HSE06 with r²SCAN's spin-orbit shift run on BiOCl on GaSe finished: computed band gap of GaSe = 2.98 eV, computed band gap of BiOCl = 3.51 eV
DFT (r2SCAN) run on Np2AsN2 (space group P-3m1) finished: imaginary part of the dielectric constant due to interband transitions at 0.5 eV = 21, imaginary part of the dielectric constant due to interband transitions at 0.75 eV = 17, imaginary part of the dielectric constant due to interband transitions at 1 eV = 13, imaginary part of the dielectric constant due to interband transitions at 1.25 eV = 9.5, imaginary part of the dielectric constant due to interband transitions at 1.5 eV = 9.0, imaginary part of the dielectric constant due to interband transitions at 2 eV = 16
r²SCAN+rVV10 shifted to the HSE06 gap run on Cs4PbU3S12 (space group Im-3m) finished: coefficient of direct absorption for 589 nm light = 31 per μm, ideal solar cell efficiency for a 0.5 μm thick absorber with direct absorption only = 32.8 %
DFT (r2SCAN) run on Y3PdIn3Si2 (space group P-62m) finished: Y 4d PDOS at E_F (states/eV/Y atom) = 0.62, Pd 4d PDOS at E_F (states/eV/Pd atom) = 0.29, In 5s PDOS at E_F (states/eV/In atom) = 0.079, In 5p PDOS at E_F (states/eV/In atom) = 0.23, Si 3p PDOS at E_F (states/eV/Si atom) = 0.18